Computed values

Ni3Si (Fm-3m) by SevenNet-l3i5 (machine-learned potential) => volume of the conventional unit cell (Z = 4) 172.8 Å³
wurtzite BeTe by HSE06+D3 => volume of the conventional unit cell 85.04 Å³, number of atoms in the cell 4
SrTlB2O6 (R-3) by OFR2 => volume of the conventional unit cell (hexagonal axes, Z = 3) 389.9 Å³
RbNiVO4 (Pnma) by PBE+U => volume of the conventional unit cell 533.1 Å³, number of atoms in the cell 28
Ti3Fe2Cu (P4/mmm) by DFT (r2SCAN) => volume of the conventional unit cell (Z = 1) 79.40 Å³
SrNiO2 (Cmcm) by r2SCAN+U => volume of the conventional unit cell (16 atoms) 221.1 Å³, volume per atom 13.82 Å³
Zn4VN4 (P-43m) by DFT (PBEsol) => volume of the conventional unit cell (Z = 1) 103.5 Å³
Ti4Ru6Bi2SbAs (Cm) by DFT (PBEsol) => volume of the conventional unit cell 465.4 Å³, number of formula units Z 2, volume per atom 16.62 Å³